With DFT-r2SCAN, we obtain for RhAl6Ge2 (P-62m) a unit cell volume of 147.5 Å³, a number of atoms in the cell of 9 and a volume per atom of 16.39 Å³.

Calculations on Cd2InGa3S8 (C2) with PET-MAD-S 1.6 (machine-learned potential) yield a unit cell volume (28 atoms) of 667.8 Å³.

Calculations on CrC (chromium carbide) (No. 141) with DFT-PBEsol (remark: doubtful: the cell's symmetry or starting geometry may have kept it from a lower structure) yield a volume of the unit cell of 123.6 Å³ and a number of atoms in the cell of 16.

With r2SCAN+rVV10, we obtain for PbCuTeO4 (Cc) a unit-cell volume (28 atoms) of 417.2 Å³ and a volume per atom of 14.90 Å³.

With DFT-r2SCAN, we obtain for Ti₄Co intermetallic (No. 87) a volume of the conventional unit cell of 155.2 Å³, a number of atoms in the cell of 10 and a volume per atom of 15.52 Å³.

With DFT-PBEsol, we obtain for TaNbP₂ (tantalum niobium phosphide) (No. 187) a cell volume of 62.14 Å³, a number of formula units Z of 1 and a volume per atom of 15.54 Å³.

Calculations on Cu2InBS4 (I-4) with r2SCAN+rVV10 yield a unit cell volume of 276.3 Å³ and a number of atoms in the cell of 16.

Calculations on RbNbO₃ (rubidium niobium oxide) (No. 57) with DFT-r2SCAN yield a unit cell volume (20 atoms) of 368.2 Å³ and a volume per atom of 18.41 Å³.

Calculations on Ti₃GeO₈ (No. 12) with rigid-ion Morse (force field) yield a volume of the unit cell of 244.6 Å³ and a number of atoms in the cell of 24.

Calculations on Ta₂O₅ (tantalum oxide) (No. 65) with DFT-PBE yield a unit cell volume of 198.0 Å³ and a number of formula units Z of 2.

With optB88-vdW, we obtain for TaTiW₂ intermetallic (No. 225) a unit-cell volume (16 atoms) of 264.2 Å³ and a volume per atom of 16.51 Å³.

With DFT-PBEsol, we obtain for ZrV₃Mo₂Ge₄ (zirconium vanadium molybdenum germanide) (No. 38) a cell volume of 300.1 Å³ and a number of formula units Z of 2.

Calculations on CsNbI₃ (cesium niobium iodide) (No. 194) with DFT-PBE yield a cell volume V of 410.4 Å³, a number of formula units Z of 2 and a volume per atom of 41.04 Å³.

Calculations on C11H10N2O5S (P-1) with r2SCAN+rVV10 yield a unit-cell volume of 571.3 Å³, a number of formula units Z of 2 and a volume per atom of 9.850 Å³.

With DFT (LDA), we obtain for Cd4SSeTe2 (Pmm2) a unit cell volume of 236.5 Å³ and a number of formula units Z of 1.

Calculations on Ti₅Mo₃ intermetallic (No. 123) with PET-MAD-S 1.6 (machine-learned potential) yield a cell volume (8 atoms) of 131.4 Å³ and a volume per atom of 16.42 Å³.

With PBEsol+D3, we obtain for Ca₂AsCl (No. 166) a unit cell volume (hexagonal axes, Z = 3) of 299.9 Å³ and a volume per atom of 24.99 Å³.

With SevenNet-0+D3(BJ) (machine-learned potential), we obtain for HfZr₃Cl₈ (hafnium zirconium chloride) (No. 160) a unit cell volume (hexagonal axes) of 766.3 Å³ and a number of formula units Z of 3.

With r2SCAN+U, we obtain for CaLaV₂O₆ (calcium lanthanum vanadium oxide) (No. 6) a volume of the conventional unit cell of 229.0 Å³ and a number of atoms in the cell of 20.

With PET-OMat-S (machine-learned potential), we obtain for Sr2MgReO6 (I4/m) a conventional cell volume of 253.2 Å³, a number of formula units Z of 2 and a volume per atom of 12.66 Å³.

With DFT-HSE06, we obtain for AuAg3 (Fmmm) a cell volume V (16 atoms) of 282.1 Å³.

Calculations on Zr2Pt2InSb (I-42d) with DFT-PBE yield a unit cell volume (24 atoms) of 528.2 Å³.

With DFT-r2SCAN, we obtain for Zr₂AsS (No. 160) a cell volume (hexagonal axes, Z = 3) of 231.1 Å³ and a volume per atom of 19.26 Å³.

Calculations on MnCO₃ (No. 155) with r2SCAN+U yield a unit-cell volume (hexagonal axes) of 158.7 Å³ and a number of atoms in the cell of 15.